Formula; Space group; Case; Theory; Remark; Energy of substitution [eV]
orthorhombic indium monosulfide; Pnnm, no. 58; Y_In center, 1 out of 16; r2SCAN+D3(BJ)-ATM; doubtful: it relaxed to a cell whose proportions differ from the given one's by over 8%; -2.35
hexagonal BGeNb2; P63/mmc, no. 194; Zn_Ge center, 1 out of 8; AM05; doubtful: it includes the strain energy of another functional's geometry; 0.89
Sc4PtAu2Zn; R-3m; Cu substituting for Pt, 1 in 4; PBEsol; -; 1.99
β-Al9Mn3Si; -; Ag_Mn center, 1 out of 6; MACE-MPA-0 (machine-learned potential); -; 2.05
stibnite antimony trisulfide; -; Hf_Sb center (3-fold site), 1 out of 16; r2SCAN+D3(BJ); doubtful; -2.85
L21 AlCo2Ti; -; Cr_Co center, 1 out of 16; r2SCAN; -; 1.31
WFePd6; P4/mmm; Cu substituting for Fe, 1 in 4; PBEsol; -; -0.76
Ti4InSiC2; P-6m2; B substituting for C, 1 in 8; r2SCAN+SOC; doubtful: it includes the strain energy of another functional's geometry; 1.28
orthorhombic Sn5Sr3; Cmcm, no. 63; In_Sn center (11-fold site), 1 out of 20; PET-OMAD-S (machine-learned potential); -; 0.19
anatase TiO2; -; potassium substitutional on titanium, 1 out of 10; HSE06; doubtful: it includes the strain energy of another functional's geometry; 12.86
orthorhombic Cd4Mg2SeTe5; Pmm2, no. 25; Li_Mg center (site 2 of 2), 1 out of 4; PBEsol; -; 1.00
2H-silver; -; Ta_Ag center, 1 out of 36; PBEsol; -; 1.86
Ti2WAl; Fm-3m; Zr substituting for Ti, 1 in 16; optB88-vdW; doubtful: it includes the strain energy of another functional's geometry; 0.50
rhombohedral NiSi2Sr; R-3m, no. 166; Sb_Si center, 1 out of 16; PBEsol; -; 0.53
A15 GeMo3; -; Pd_Ge center, 1 out of 8; LDA; doubtful: it includes the strain energy of another functional's geometry; 0.75
orthorhombic AlBa2In4Mg3; C222, no. 21; Sn_Mg center (4-fold site), 1 out of 9; r2SCAN+rVV10; doubtful; -0.25
orthorhombic dicalcium cuprate; Immm, no. 71; Mg_Cu center, 1 out of 5; r2SCAN+D3(BJ)-ATM; -; -2.74
trigonal Al3Pt2; P-3m1, no. 164; Li_Pt center, 1 out of 12; r2SCAN; -; 2.52
W3Mo; Fm-3m; Re substituting for W (next to 8 W), 1 in 24; r2SCAN; -; -0.01
monoclinic HfMg3N6Ti2; C2/m, no. 12; C_N center (site 2 of 2), 1 out of 18; HSE06; doubtful: it includes the strain energy of another functional's geometry; 4.42
Sr2FeNbO6; Fm-3m; Cd substituting for Fe, 1 in 4; PBEsol; -; 3.02
trigonal HfSe2Te2Zr; P-3m1, no. 164; Sb_Se center (next to 3 Hf), 1 out of 16; MS-B86bl; doubtful: it includes the strain energy of another functional's geometry; 2.21
orthorhombic Cu2HgSe4Si; Pmn21, no. 31; Sb_Hg center, 1 out of 4; PBEsol; -; 1.40
calcium titanate-type magnesium aluminate; -; Se_Al center, 1 out of 12; r2SCAN; -; 10.23